ordered Hf0.5Zr0.5SiO4 (space group Immm, #71) by RPBE => cell volume (24 atoms) 256.0 Å³, volume per atom 10.67 Å³
CdCl2 (space group R-3m) by PBE+D3(BJ) => cell volume (hexagonal axes, Z = 3) 227.1 Å³, volume per atom 25.24 Å³
RhTi3V4S14 (space group P1, #1) by r2SCAN meta-GGA => cell volume (Z = 1) 407.2 Å³
Pb2WTiO6 (space group C2/m, #12) by DFT (PBEsol) => cell volume (20 atoms) 248.0 Å³, volume per atom 12.40 Å³
BaSrZr2O6 (space group Fm-3m, #225) by DFT (PBEsol) => cell volume 575.4 Å³, number of formula units Z 4
BaSi2 (space group Cmmm, #65) by DFT (PBEsol) => cell volume 146.5 Å³, number of formula units Z 2
PbHg2ZnTe4 (space group Pmm2, #25) by mBEEF => cell volume (Z = 1) 288.2 Å³
ThBi3 (space group Pm-3m, #221) by PET-OMat-S (machine-learned potential) => cell volume 123.3 Å³, number of atoms in the cell 4
YC2 (space group C2/m, #12) by DFT (PBEsol) => cell volume (Z = 4) 154.2 Å³
Cu2ScAlS4 (space group I-42m, #121) by PBE0 => cell volume (Z = 2) 317.6 Å³
A15 Nb3Sn (space group Pm-3n) by SCAN => cell volume (8 atoms) 147.6 Å³
LiHTe (space group Ama2) by HSE06 hybrid DFT => cell volume (Z = 4) 281.2 Å³
ordered Mg0.25Cd0.5Hg0.25Se (space group Pmm2, #25) by PET-OMAD-S+D3(BJ) (machine-learned potential) => cell volume 215.0 Å³, number of atoms in the cell 8
Ba2LaTaO6 (space group C2/m, #12) by AM05 => cell volume (20 atoms) 321.2 Å³
Li2NaTaS4 (space group P-42m, #111) by r2SCAN meta-GGA => cell volume (8 atoms) 254.1 Å³
Ru2PtAl3 (space group P2/m) by r2SCAN meta-GGA => cell volume 80.83 Å³, number of formula units Z 1
KSrTaO4 (space group Cmcm) by r2SCAN meta-GGA => cell volume 408.0 Å³, number of formula units Z 4, volume per atom 14.57 Å³
YInSc2Al2N6 (space group Cm, #8) by BEEF-vdW => cell volume (24 atoms) 273.1 Å³
Li2FeF4 (space group I4/m) by r²SCAN+U => cell volume (Z = 2) 197.5 Å³
Nb2InC (space group R3m, #160) by HSE06 hybrid DFT => cell volume (hexagonal axes) 186.9 Å³, number of atoms in the cell 12
MgScNO (space group P4/mmm, #123) by HSE06 hybrid DFT => cell volume 42.21 Å³, number of formula units Z 1, volume per atom 10.55 Å³
rock-salt CeSb by MACE-MPA-0 (machine-learned potential) => cell volume 259.6 Å³, number of formula units Z 4
BaPb2(PF6)F5 (space group P-1) by r²SCAN+rVV10 => cell volume 210.0 Å³, number of formula units Z 1
PdTeSe (space group P3m1, #156) by HISS => cell volume 65.84 Å³, number of formula units Z 1, volume per atom 21.95 Å³